First-principles data

According to r2SCAN+rVV10, hexagonal La₆NiTe₂ (space group P6̄2m, hexagonal) has an energy above hull of 16 meV/atom, a cohesive energy of 4.80 eV/atom, a states at Fermi level of 0.97 per eV per atom, an unenhanced Sommerfeld coefficient of 20.52 mJ/(mol K²), a density of 7.00 g/cm³ and a formation energy with spin-orbit coupling of -0.876 eV/atom.
According to PBEsol+DMFT, VTaCSe2 (space group P3m1) (+1.5% biaxial strain in the (11-20) plane) has an electronic heat capacity coefficient γ of 2.950 mJ/(mol K²).